| compound | symmetry | theory | result |
|---|---|---|---|
| Ca₂MoO₈Se | I4̄, No. 82 | LDA | unit cell volume (24 atoms) 287.0 Å³ |
| HfN₂Sr | P4/nmm, No. 129 | PBEsol | unit cell volume (8 atoms) 130.8 Å³ |
| C₂Hf₂NTa | P3̄m1, No. 164 | PBEsol | unit cell volume 69.10 Å³; number of atoms in the cell 6 |
| Cs₂Pd₃S₄ | Fmmm, No. 69 | PBE | unit cell volume (Z = 4) 1018 Å³ |
| AuCu2PS4 | I-42m | r2SCAN | unit cell volume (Z = 2) 292.4 Å³ |
| BiMn₂Sb | Pmmn, No. 59 | r2SCAN | unit cell volume (Z = 2) 183.8 Å³ |
| Mg₄SiSn | P4/mmm, No. 123 | PBE | unit cell volume 142.7 Å³; number of formula units Z 1 |
| Zr5Pd5Cu2Au8 | P2/c | r2SCAN | unit cell volume (Z = 2) 680.0 Å³ |
| I₄SrZn | Pnma, No. 62 | r2SCAN+rVV10 | unit cell volume 1013 Å³; number of formula units Z 4 |
| Y2RuPt3Ga4 | P-4m2 | r2SCAN | unit cell volume (10 atoms) 182.4 Å³ |
| tetragonal PbTiO3 | P4mm | PBEsol | unit cell volume (5 atoms) 63.16 Å³ |
| Ta2WMn | Pmma | MACE-MPA-0 (machine-learned potential) | unit cell volume (8 atoms) 127.0 Å³ |
| WC-type molybdenum mononitride | P6̄m2, No. 187 | r2SCAN | unit cell volume (Z = 1) 20.14 Å³ |
| CuSO₄·5H₂O | P1̄, No. 2 | r2SCAN+rVV10 | unit cell volume (Z = 2) 346.9 Å³; volume per atom 8.260 Å³ |
| Ni₂Pt₃Ta₄ | Immm, No. 71 | r2SCAN | unit cell volume 272.5 Å³; number of formula units Z 2 |
| CaSn2N2 | R-3m | r2SCAN+rVV10 | unit cell volume (hexagonal axes, 15 atoms) 273.9 Å³; volume per atom 18.26 Å³ |
| In2UBr4F2 | C2/m | r2SCAN+rVV10 | unit cell volume 510.1 Å³; number of formula units Z 2 |
| Gd₃RhZn₂ | P4/mmm, No. 123 | PBEsol | unit cell volume (Z = 1) 128.1 Å³ |
| AgPdPtSb | F4̄3m, No. 216 | r2SCAN | unit cell volume 275.8 Å³; number of formula units Z 4 |
| HgPb₂S₃ | Cmcm, No. 63 | PBEsol | unit cell volume (24 atoms) 578.8 Å³; volume per atom 24.12 Å³ |
| Pd₄PtYb | Cmmm, No. 65 | r2SCAN | unit cell volume (12 atoms) 211.9 Å³ |
| B₂Mn₂Sc | I4/mmm, No. 139 | r2SCAN | unit cell volume (Z = 2) 109.9 Å³ |
| BaHfO₆SrZr | F4̄3m, No. 216 | PBEsol | unit cell volume 567.8 Å³; number of formula units Z 4 |
| Ga₂Ir₃Sr | P6/mmm, No. 191 | r2SCAN | unit cell volume 106.5 Å³; number of formula units Z 1; volume per atom 17.76 Å³ |